Computed values

Task: estimate the r2SCAN+rVV10 result for RbIn2AsF6 in F-43m.
Answer: volume 19 Å³ per atom

Q: What does GW (G0W0 from PBE) give for ZnO in F-43m?
A: The calculated band gap is 1.8 eV.
When it is measured, the band gap is 3.27 eV (zinc blende).

Q: What does r2SCAN+rVV10 give for In4Sb3Te in P-43m, no. 215?
A: The volume is 36 Å³ per atom.

Q: What does HSE06 give for KAsH2 in Imm2?
A: The calculated smallest direct band-gap energy E_g,dir is 2.49 eV.

Q: What does r2SCAN give for BaCu2S2 in I4/mmm, no. 139?
A: The calculated density is 5.71 g/cm3 and the cohesive energy E_c is 4.26 eV per atom.

Q: What does r2SCAN give for YTiGe in P4/nmm, no. 129?
A: The calculated density is 5.50 g/cm3, the energy above the convex hull of competing phases is -51 meV/atom, the cohesive energy E_c is 5.04 eV per atom and the total density of states (TDOS) at E_F is 0.37 per eV per atom.

Q: What does r2SCAN+rVV10 give for Hf2N2Po in C2/c, no. 15?
A: The E_f is -1.6 eV per atom.

Task: estimate the r2SCAN result for CsTlO2 in R-3m, no. 166.
Answer: volume 18 Å³ per atom

Task: estimate the r2SCAN result for a (111)-oriented alpha-PbO2-type MgH2 surface.
Answer: surface energy per unit area 0.6 J/m^2

Task: estimate the SevenNet-0 (machine-learned potential) result for Hf2CO in P-3m1.
Answer: C44 53.74 GPa, Hill-averaged Poisson ratio 0.331, aggregate compressional wave velocity V_P 4.621 km s⁻¹, S-wave velocity of the polycrystalline material 2.324 km s⁻¹ and elastic Debye temperature θ_D 336.2 K

Q: What does r2SCAN give for Rb2TlI2Br in P-3m1, no. 164?
A: The magnetic moment per atom is 0.0 μB per atom.

Q: What does PBE give for Nb6RhAu in Pm-3?
A: The calculated band gap is 0.0 eV.

Task: estimate the PBE+D3(BJ) result for a free-standing 2D crystal of ScAgBr4 in P2/m, no. 10 (thickness of 2 layers).
Answer: cleaving energy 0.2 J/m^2

Q: What does a test of r2SCAN+rVV10's magnetic order (no splitting calculated) give for TlCuMn2Te3 in Cmme, no. 67?
A: The HSE06 mean altermagnetic band splitting is 0.000 eV.

Q: What does HSE06 give for RbOCN in Ima2?
A: The calculated band gap is 6.2 eV.

Q: What does PBE give for L12 Pd3Ti in Pm-3m, no. 221?
A: The mean carrier speed at the Fermi energy is 2.371 10⁵ m/s.

Task: estimate the r2SCAN result for MgMn2Ni4Sn in P4/mmm, no. 123.
Answer: volume 13 Å³ per atom

Q: What does PBEsol give for chalcopyrite AgAlTe2?
A: The calculated density is 5.414 g/cm3, the mean nearest-neighbour (NN) spacing is 2.662 Å, the lattice parameter a is 6.284 Å, the c-axis length is 12.12 Å and the average Al-site bond length (4 nearest neighbors) is 2.634 Å.
In experiments on it, a = 6.309, c = 11.85 Å (chalcopyrite, 298 K).

Task: estimate the HSE06 result for BaMgZnBi2 in P2/m, no. 10.
Answer: calculated band gap 0.4 eV

Q: What does PBEsol give for BeZrSi in P63/mmc?
A: The C44 is 144.0 GPa, the Hill-averaged Poisson ratio is 0.173, the aggregate compressional wave velocity V_P is 7.888 km s⁻¹, the S-wave velocity of the polycrystalline material is 4.960 km s⁻¹ and the elastic Debye temperature θ_D is 670.4 K.

Task: estimate the r2SCAN result for YPt2In in P63/mmc, no. 194.
Answer: calculated density 12.22 g/cm3, energy above the convex hull of competing phases -26 meV/atom, cohesive energy E_c 5.54 eV per atom and total density of states (TDOS) at E_F 0.56 per eV per atom

Task: estimate the r2SCAN+rVV10 result for Cu2FeGaTe4 in I-4, no. 82.
Answer: volume 26 Å³ per atom

Q: What does SevenNet-0 (machine-learned potential) give for a neutral As vacancy in In3P2As in Imm2 (30-atom cell, from the pure elements)?
A: The formation energy E_f is 1.7 eV.

Q: What does r2SCAN+U give for Sr3NiPtO6 in R-3c, no. 167?
A: The volume is 14 Å³ per atom.